First-principles data

Formula & Symmetry & Method & Remark & Result \\
\hline
OsIrSiP₃ & Pm & r2SCAN & - & unit cell volume (Z = 1) 90.06 Å³ \\
In₂SnF₄ & I4/mmm & LDA & - & unit cell volume 238.2 Å³; number of formula units Z 2 \\
Ti3Te4 & C2/m & PBEsol & - & unit cell volume 319.7 Å³; number of atoms in the cell 14 \\
TiNbO₄ & I4̄m2 & LDA & doubtful & unit cell volume (12 atoms) 141.2 Å³ \\